Calculated properties

Formula, Symmetry, System, Theory, Remark, Result
TiCuSn4(101) surface, P4/mcc, 8.4-Å-thick slab, MACE-MPA-0 (machine-learned potential), -, surface energy 0.58 J/m²
Pd3P2S8 (palladium thiophosphate), P-3m1, T = 600 K, r²SCAN+rVV10, -, force from third-order IFCs as % of that from second-order IFCs at classical thermal displacements 25; percent 4-phonon contribution to τ⁻¹ of heat-carrying phonons 16; tunnelling contribution as a percentage of thermal conductivity 8
Tl2ZrI5Cl, I4mm, -, r²SCAN+rVV10, -, minimum Zr–Cl interatomic distance 2.41 Å; minimum Zr–I interatomic distance 2.82 Å; minimum Tl–I interatomic distance 3.65 Å
AgAlS2 (silver aluminum sulfide), P3m1, -1% (10-10) biaxial strain, HSE06, without LO-TO splitting, maximum zone-center phonon frequency (no LO-TO splitting) 453 1/cm
Fe4SbAs, Imma, -, PBEsol, -, lowest q = 0 optical phonon frequency ν_opt (minus sign if imaginary) 52.89 1/cm
BaPdS2, Cmcm, -, r2SCAN, -, computed E_gap 0.41 eV
La2Pd4GaAl3, P-4m2, "uniaxial [001] strain of -3.6%, laterally clamped", vdW-DF, -, DOS within ~0.2 eV of EF 0.593 states/eV per atom
Ti4AgN2, Cmcm, -, r2SCAN, -, T_lum (film thickness 10 nm) 27 %; spectral extent of optical hyperbolicity 0.00 eV; average interband ε₂ between 800 and 2500 nm 41
LiLa2TaS4O2, P1, -, PBEsol, -, total (electronic + ionic) dielectric constant 23.9
Ba8Pt3Au2, C2/m, -, r2SCAN, -, partial DOS of Ba 5d states at EF per eV and Ba atom 0.55; partial DOS of Pt 5d states at EF per eV and Pt atom 0.035; partial DOS of Au 5d states at EF per eV and Au atom 0.016
Tl9YSe6, I4/m, -, r²SCAN+rVV10, -, minimum Y–Se interatomic distance 2.87 Å; minimum Tl–Se interatomic distance 3.00 Å
orthorhombic BaCu2Se2, -, "fluorine-for-selenium substitution, on the 4c site with fractional coordinates (0.34, 0.25, 0.46)", HSE06, -, (-/+) transition level above the valence band 1.45 eV; (-/+) transition level below the conduction band 0.24 eV